{"compound": "CuNi₂Pt", "space_group": "P6̄m2", "method": "DFT-PBE", "unit-cell volume [Å³]": 50.78, "number of atoms in the cell": 4, "volume per atom [Å³]": 12.70}
{"compound": "BaPt4B4", "space_group": "I4/m", "method": "DFT-PBEsol", "unit cell volume [Å³]": 250.1, "number of formula units Z": 2}
{"compound": "Sc8Fe3RuPd4", "space_group": "I4/mmm", "method": "PET-MAD-S 1.6 (machine-learned potential)", "volume of the conventional unit cell (Z = 2) [Å³]": 525.6}
{"compound": "CdCaO₂", "space_group": "P4/mmm", "method": "DFT (LDA)", "unit cell volume (Z = 1) [Å³]": 51.21}
{"compound": "Cs5KFe2O5", "space_group": "Cm", "method": "PBE+U", "unit-cell volume [Å³]": 682.5, "number of formula units Z": 2}
{"compound": "ZnCdS₂", "space_group": "R3m", "method": "DFT-PBEsol", "unit cell volume (hexagonal axes) [Å³]": 263.0, "number of atoms in the cell": 12, "volume per atom [Å³]": 21.92}
{"compound": "MoK₂Cl₆", "space_group": "Fm3̄m", "method": "r2SCAN+U", "unit-cell volume [Å³]": 973.4, "number of atoms in the cell": 36}
{"compound": "PdAl2O4", "space_group": "C2/m", "method": "DFT-r2SCAN", "cell volume (70 atoms) [Å³]": 718.2}
{"compound": "V₈YLaB₂", "space_group": "P6/mmm", "method": "DFT-PBE", "unit-cell volume (Z = 1) [Å³]": 186.5}
{"compound": "AlTi₄N₃", "space_group": "P6₃/mmc", "method": "GFN1-xTB (tight binding)", "unit-cell volume [Å³]": 164.1, "number of atoms in the cell": 16}
{"compound": "In₂Rh₄NbTa₃", "space_group": "Amm2", "method": "PET-OMAD-S (machine-learned potential)", "unit cell volume (20 atoms) [Å³]": 331.3, "volume per atom [Å³]": 16.56}
{"compound": "PtNiSr₆", "space_group": "P312", "method": "DFT-HSE06", "conventional cell volume [Å³]": 337.8, "number of atoms in the cell": 8}